{"compound": "Cu2SnSe2S", "space_group": "Cmc2_1, No. 36", "method": "r²SCAN", "bulk modulus [GPa]": 65}
{"compound": "NaHg2AcF8", "space_group": "P2/m", "method": "r²SCAN", "mean Bader basin volume (Na) [Å³]": 8.7, "mean Bader basin volume (Hg) [Å³]": 18.4, "mean Bader basin volume (Ac) [Å³]": 20.9, "mean Bader basin volume (F) [Å³]": 14.9}
{"compound": "Sm3SbO3", "space_group": "C2/m, No. 12", "method": "r²SCAN", "electron density of states mass [m_e]": 3.5, "effective density of conduction states at 300 K [per cm³]": 1.6e+20, "distance to the next conduction band [eV]": 0.20, "hole mass [m_e]": 0.33, "hole density of states mass [m_e]": 1.5, "effective density of valence states at 300 K [per cm³]": 4.7e+19}
{"compound": "Y5AlSb6", "space_group": "R3", "method": "r²SCAN-L", "remark": "doubtful: it includes the strain energy of another functional's geometry", "formation energy [eV/atom]": -0.86}
{"compound": "TlY(SeO4)2", "space_group": "C2/m, No. 12", "method": "r²SCAN", "electron effective mass [m_e]": 0.89}
{"compound": "intermetallic BaYZn4", "space_group": "Immm, No. 71", "method": "HSE06", "remark": "doubtful: it relaxed to a cell whose proportions differ from the given one's by over 8%", "formation energy [eV/atom]": -0.22}
{"compound": "intermetallic Fe3Pd8", "space_group": "I4/mmm, No. 139", "method": "r²SCAN, from the optical spectrum", "plasma energy of the free electrons [eV]": 6.51}
{"compound": "bismuth palladium oxide BiPd2O4", "space_group": "P-1, No. 2", "method": "HSE06+SOC", "undoped Seebeck coefficient (300 K) [μV/K]": 184, "undoped Seebeck coefficient (600 K) [μV/K]": 151, "undoped Seebeck coefficient (900 K) [μV/K]": 136}
{"compound": "CsGeH3", "space_group": "Pnma, No. 62", "method": "r²SCAN", "electron mass (along c) [m_e]": 0.69, "electron mass (along b) [m_e]": 0.93, "electron mass (along a) [m_e]": 1.0}
{"compound": "Pb3CdS4", "space_group": "Pmm2", "method": "HSEsol", "computed band gap [eV]": 0.79}
{"compound": "1T-tin(IV) selenide", "space_group": "P-3m1, No. 164", "expt.": "a = 3.81, c = 6.14 Å (single crystal)", "method": "vdW-DF-cx", "lattice constant a [Å]": 3.835, "lattice constant c [Å]": 6.051}
{"compound": "Ba4AgN", "space_group": "P21/c", "method": "r²SCAN", "nearest neighbours (Ba–N) [Å]": 2.48, "nearest neighbours (Ag–Ag) [Å]": 2.92}
{"compound": "Ba2InSbSe5", "space_group": "Cmc2_1, No. 36", "method": "HSE06+SOC", "undoped Seebeck coefficient (900 K) [μV/K]": -224}
{"compound": "Zr2VMn3", "space_group": "P63/mmc", "method": "r²SCAN", "resistivity times mean free path along worst axis [×10⁻¹⁶ Ω m²]": 23.3, "spin polarisation of current [%]": 73}
{"compound": "gold monosulfide (AuS)", "space_group": "C2/m, No. 12", "method": "r²SCAN+SOC", "remark": "The undoped crystal's own electrons and holes change the coefficient by 10 μV/K or more up to 10¹⁸ per cm³ at 600 K and up to 10¹⁹ at 900 K, and the second set's often at heavier doping and lower temperature too. Those values, of which some even have their sign reversed, hang on the gap, and on giving electrons and holes the same relaxation time. r2SCAN usually makes a gap too narrow. HSE06 gives these bands a gap of 1.00 eV", "undoped conductivity over relaxation time (300 K) [×10¹⁸ per Ω m s]": 7.1e-05, "undoped conductivity over relaxation time (600 K) [×10¹⁸ per Ω m s]": 0.049, "undoped conductivity over relaxation time (900 K) [×10¹⁸ per Ω m s]": 0.56}
{"compound": "lithium yttrium sulfide Li5YS4", "space_group": "Immm, No. 71", "method": "r²SCAN shifted to the HSE06 gap", "refractive index at long wavelengths": 2.07, "electronic permittivity": 4.29, "refractive index at 589 nm": 2.15, "birefringence at long wavelengths": 0.057, "birefringence at 589 nm": 0.068, "Abbe number": 18}
{"compound": "intermetallic SrLaPdAu", "space_group": "Amm2, No. 38", "method": "r²SCAN", "colour CIELAB (L*)": 73, "colour CIELAB (a*)": -2, "colour CIELAB (b*)": 1, "colour CIELAB (C*)": 3}
{"compound": "intermetallic Sc2Rh4ZnIn", "space_group": "R-3m, No. 166", "method": "r²SCAN", "states at the Fermi level [per eV per atom]": 0.33}
{"compound": "chalcopyrite AGSe", "method": "at 0 K, r²SCAN+rVV10", "largest clamped Pockels coefficient r [pm/V]": 4.28, "largest clamped n³r [pm/V]": 92.2, "clamped n³r over the permittivity along the field in the best direction [pm/V]": 8.83}
{"compound": "MgCd2S2Te", "space_group": "P3m1, No. 156", "method": "SevenNet-l3i5 (machine-learned potential)", "lowest optical phonon at the zone centre (negative if imaginary) [cm⁻¹]": 35.63}
{"compound": "potassium copper telluride K3CuTe2", "space_group": "R-3c, No. 167", "method": "r²SCAN+rVV10 shifted to the HSE06 gap", "onset of direct absorption at 1 per μm [eV]": 3.70, "computed onset above band gap [eV]": 0.78, "onset of direct absorption at 10 per μm [eV]": 3.86, "direct absorption at 589 nm [per μm]": 0.00, "efficiency of an ideal solar cell 0.5 μm thick by direct absorption [%]": 0.8}
{"compound": "Ca8Cr3RhV4O24", "space_group": "P-1, No. 2", "method": "r²SCAN+U", "shear modulus [GPa]": 102, "Young's modulus [GPa]": 260}
{"compound": "WMo", "space_group": "P4/nmm", "system": "(100) surface, 6.7 Å film", "method": "r²SCAN+SOC", "surface energy [J/m2]": 3.35}
{"compound": "indium antimonide In5Sb", "space_group": "Amm2, No. 38", "method": "r²SCAN", "colour CIELAB (L*)": 93, "colour CIELAB (a*)": 0.00, "colour CIELAB (b*)": 0.00, "colour CIELAB (C*)": 0.00}